Computed values

ScWN₃ (scandium tungsten nitride) (space group R3c, #161) | HSE06 | calculated smallest valence-to-conduction band separation at the same k-point 2.50 eV | bandgap calculated with spin–orbit coupling (SOC) 2.33 eV
ZrNiGe (zirconium nickel germanide) (space group Pnma, #62), holes in the valence band | HSE06 + SOC | Seebeck coefficient at 900 K and a carrier concentration of 1e+18 cm⁻³ -37 uV/K | Seebeck coefficient at 900 K and a carrier concentration of 1e+19 cm⁻³ -37 uV/K | Seebeck coefficient at 900 K and a carrier concentration of 1e+20 cm⁻³ -29 uV/K | Seebeck coefficient at 900 K and a carrier concentration of 1e+21 cm⁻³ 34 uV/K
bcc As | r2SCAN | bare Drude plasma energy 13.12 eV | first (lowest) plasmon energy 19.33 eV | localised surface plasmon Q factor (−ε1/ε2) for 633 nm light 1.2 | αs (opaque sample) 12 % | daylight transmittance of a 10 nm film 7 % | mean imaginary part of the interband dielectric function from 800 to 2500 nm 19
CaAuIn intermetallic (space group Pnma, #62), (100)-oriented surface, 7.3 Å thick film | r2SCAN | vacuum work function 2.80 eV
Al₄GeO₈ (space group C2/m, #12) | Boltzmann equation in r²SCAN | proportion of κL due to wave-like phonon tunnelling at 300 K (Boltzmann equation, r2SCAN) 1.81 % | κL,max/κL,min at 300 K (r2SCAN, BTE) 2.54 | lowest principal lattice thermal conductivity at 300 K from the phonon Boltzmann equation with r2SCAN force constants 16.26 W/m·K | mean fractional phonon linewidth at T = 300 K from r²SCAN Boltzmann transport calculations 0.83 % | average κL at 300 K (BTE, r2SCAN) 26.93 W/m·K | average lattice thermal conductivity at 300 K for a grain size of 20 nm (r2SCAN) 9.46 W/m·K
Rb8Ga5H15 (space group Fd-3) | HSE06 | calculated VBM–CBM gap 3.67 eV
Ba₂ScAlS₅ (barium scandium aluminum sulfide) (space group Cmc2₁, #36), temperature: 600 K | r²SCAN+rVV10 | κph 1.4 W/m·K | κ_lat without phonon-isotope scattering 1.4 W/m·K | κ_lat (grain size 100 nm) 1.1 W/m·K | phononic thermal diffusivity 0.85 mm²/s | isochoric heat capacity Cv 1.63 MJ/(m³ K) | heat-capacity-weighted phonon–phonon linewidth in per cent of frequency 3.6
CsKI₂ (cesium potassium iodide) (space group P4/mmm, #123) | r²SCAN+rVV10 | formation energy per atom -1.69 eV atom⁻¹